Computed values

According to DFT (r2SCAN), RhSc<sub>3</sub> [Pnma, #62] has a formation enthalpy of -0.6 eV/atom.

According to DFT (r2SCAN), AmRb<sub>3</sub>F<sub>8</sub> [I4/mmm, #139] has a formation enthalpy of -3.1 eV/atom.

At the DFT (r2SCAN) level, Pt<sub>2</sub>MnTi [Pmmm, #47] shows a formation enthalpy of -0.9 eV/atom.

At the DFT (r2SCAN) level, Ru2AlP [P4/mmm] shows a formation enthalpy of -0.6 eV/atom.

According to DFT-PBEsol, GdBiSO2 [Cm] has a formation enthalpy of -1.9 eV/atom.

At the DFT-PBEsol level, ordered Al<sub>0.5</sub>Ga<sub>0.5</sub>Ni<sub>3</sub> [P4/mmm, #123] shows a formation enthalpy of -0.4 eV/atom.

According to DFT (r2SCAN), ZnCoSc [P-62m, #189] has a formation enthalpy of -0.2 eV/atom.

At the DFT (r2SCAN) level, WVNb [Imma, #74] shows a formation enthalpy of -0.1 eV/atom.

At the r2SCAN+rVV10 level, MnSb<sub>4</sub>SeS<sub>6</sub> [C2/m, #12] shows a formation enthalpy of -0.4 eV/atom.

According to DFT (r2SCAN), Ti<sub>3</sub>Y<sub>2</sub>O<sub>8</sub>Cl<sub>2</sub> [Pbcn, #60] has a formation enthalpy of -3.4 eV/atom.

At the DFT (r2SCAN) level, a random alloy of B0.923In0.077P [F-43m] shows a formation enthalpy of -0.3 eV/atom.

At the DFT (r2SCAN) level, Mo9Ge [P2/m] shows a formation enthalpy of 0.0 eV/atom.

According to PET-OMat-S (machine-learned potential), SnNi<sub>8</sub> [I4/mmm, #139] has a formation enthalpy of 0.0 eV/atom.

According to DFT (r2SCAN), Al<sub>2</sub>W<sub>3</sub>O<sub>12</sub> (aluminium tungstate) [Pbcn, #60] has a formation enthalpy of -2.6 eV/atom.

According to WC, MgBaO<sub>4</sub> [C2, #5] (remark: doubtful: it includes the strain energy of another functional's geometry) has a formation enthalpy of -1.6 eV/atom.

At the DFT (r2SCAN) level, MgCd<sub>5</sub>S<sub>3</sub>Se<sub>3</sub> [P3m1, #156] shows a formation enthalpy of -0.9 eV/atom.